First-principles data

1. Ba2Sr6Mg (P-6m2): r2SCAN net spin moment 0.12 Bohr magnetons per atom
2. NiICl4 (C2/c): r²SCAN+U+rVV10 net spin moment 0.17 Bohr magnetons per atom
3. GaInTi$_6$ (Pm-3): r2SCAN net spin moment 0.00 Bohr magnetons per atom
4. PaSc$_3$Tl$_4$Te$_8$ (R-3m): r²SCAN+rVV10 net spin moment 0.00 Bohr magnetons per atom